Calculated properties

## LiH in Fm-3m
MS2 results
cell volume (8 atoms): 62.32 Å³

## monoclinic CoMoY₂Si₂C in Cm, monoclinic
r²SCAN results
cell volume (14 atoms): 231.4 Å³

## orthorhombic W₂LaB₆ in Immm, orthorhombic
r²SCAN results
cell volume: 193.3 Å³
number of formula units Z: 2

## BaSrY4O8 in F-43m
HSE results
cell volume: 955.2 Å³
number of formula units Z: 4

## rhombohedral ScAs₃Te₆ in R3m, rhombohedral
rVV10 results
cell volume (hexagonal axes, Z = 3): 892.0 Å³
volume per atom: 29.73 Å³

## rhombohedral ScGeBiTe₄ in R3m, rhombohedral
rev-vdW-DF2 results
cell volume (hexagonal axes, 21 atoms): 641.4 Å³

## cubic ZnCuZrSc in F4̄3m, cubic
GGA-PBE results
cell volume: 289.4 Å³
number of atoms in the cell: 16

## tetragonal SnCuSb₂ in I4̄2d, tetragonal
r²SCAN results
cell volume: 472.5 Å³
number of atoms in the cell: 16

## orthorhombic VTiO₄ in Pmc2₁, orthorhombic
CHGNet 0.3.0 (machine-learned potential) results
cell volume: 139.0 Å³
number of atoms in the cell: 12

## orthorhombic TaCuO₃ in Pnma, orthorhombic
r2SCANh results
cell volume: 222.8 Å³
number of formula units Z: 4

## monoclinic GaMgAgSe₃ in Cc, monoclinic
r²SCAN results
cell volume (Z = 4): 611.8 Å³

## triclinic AlIn₃Cu₄Se₈ in P1, triclinic
r²SCAN results
cell volume: 380.6 Å³
number of formula units Z: 1

## MgHfN2 in P3m1
r²SCAN results
cell volume (4 atoms): 49.69 Å³

## orthorhombic CN₂OSe₂ in P2₁2₁2₁, orthorhombic
rev-vdW-DF2 results
cell volume (Z = 4): 436.0 Å³
volume per atom: 18.17 Å³

## monoclinic Cd₂BeSSe₂ in Cm, monoclinic
PET-OMat-S+D3(BJ) (machine-learned potential) results
cell volume (12 atoms): 274.9 Å³

## tetragonal Zn₂RuLa₃ in P4/mmm, tetragonal
TPSS results
cell volume (6 atoms): 146.9 Å³

## Ca3Cd4Si2 in Cm
r²SCAN results
cell volume (Z = 4): 848.9 Å³
volume per atom: 23.58 Å³

## tetragonal Al₄GaN₂P₃ in I4̄m2, tetragonal
GGA-PBEsol results
cell volume: 313.7 Å³
number of atoms in the cell: 20

## cubic In₃BN₄ in P4̄3m, cubic
DFT-LDA results
cell volume (8 atoms): 96.02 Å³
volume per atom: 12.00 Å³

## cubic cesium hexachloroselenate(IV) in Fm3̄m, cubic
DFT-LDA results
cell volume (Z = 4): 937.4 Å³
volume per atom: 26.04 Å³

## monoclinic BeLi₂NaF₆ in C2/c, monoclinic
r²SCAN results
cell volume: 486.8 Å³
number of formula units Z: 4

## hexagonal Pb₂SnTa₃Se₆ in P6̄2m, hexagonal
r²SCAN results
cell volume: 292.5 Å³
number of atoms in the cell: 12
volume per atom: 24.37 Å³

## orthorhombic Pt₂NiSrSi₂ in Cmmm, orthorhombic
r²SCAN results
cell volume: 197.2 Å³
number of formula units Z: 2
volume per atom: 16.43 Å³

## rhombohedral ordered Hg₀.₅Cd₀.₅Te in R3m, rhombohedral
r²SCAN results
cell volume (hexagonal axes): 424.5 Å³
number of atoms in the cell: 12